Calculated properties

| Compound | Space group | Method | Remark | Result |
|---|---|---|---|---|
| Cs2TiF6 | Fm-3m | DFT-r2SCAN | - | unit cell volume (36 atoms) 737.6 Å³ |
| Ga4AlInN6 | Cmmm | GFN1-xTB (tight binding) | - | conventional cell volume (24 atoms) 273.2 Å³ |
| Cu4CoSi2S7 | #5 | DFT-HSE06 | not the ground state | volume of the conventional unit cell (Z = 2) 503.4 Å³; volume per atom 17.98 Å³ |
| CuGaTe2 | P-4m2 | MACE-MPA-0 (machine-learned potential) | - | conventional cell volume 113.5 Å³; number of atoms in the cell 4 |
| TaO2I | Cmcm | r²SCAN+D3(BJ) | - | unit cell volume (16 atoms) 306.0 Å³ |
| PtAu3 | #12 | DFT-r2SCAN | - | unit-cell volume 135.2 Å³; number of atoms in the cell 8; volume per atom 16.90 Å³ |
| (SF3)(SOF2)(SO3F) | #1 | DFT-r2SCAN | - | volume of the unit cell 200.5 Å³; number of atoms in the cell 13; volume per atom 15.42 Å³ |
| ZnPb3 | Fm-3m | DFT-PBEsol | - | unit cell volume 429.4 Å³; number of atoms in the cell 16; volume per atom 26.84 Å³ |